DFT-HSE06 run on NdB3O6 (C2/c), Zr on Nd's site (remark: 4f levels left out) finished: (+/0) charge transition level above the VBM = 4.53 eV, (+/0) charge transition level below the CBM = 2.85 eV, (2−/3−) charge transition level above the VBM = 7.10 eV, (2−/3−) charge transition level below the CBM = 0.29 eV
r2SCAN with HSE06 band edges run on PtAl2 on β-Ga2O3(100) (remark: this method failed its lab check) finished: Schottky barrier Φn = 0.05 eV, Schottky barrier Φp = 4.13 eV
DFT-r2SCAN run on monoclinic Ca11Mn2N10 (Cm) finished: energy above the convex hull = 79 meV/atom, atomization energy per atom = 4.31 eV/atom, D_calc = 2.84 g/cm³
Boltzmann equation in the hybrid HSE06 run on rhombohedral La3YO6 (R-3) finished: wave-like tunneling fraction of κL at 300 K from the Boltzmann transport equation with HSE06 = 6.16 %, κL,max/κL,min at 300 K (HSE06, BTE) = 1.14, lowest principal lattice thermal conductivity κ_lat at T = 300 K with the HSE06 hybrid functional = 6.45 W m⁻¹ K⁻¹, average phonon linewidth-to-frequency ratio at 300 K from the Boltzmann transport equation with HSE06 = 2.33 %, mean phonon thermal conductivity at 300 K from Boltzmann transport with the HSE06 hybrid functional = 7.06 W m⁻¹ K⁻¹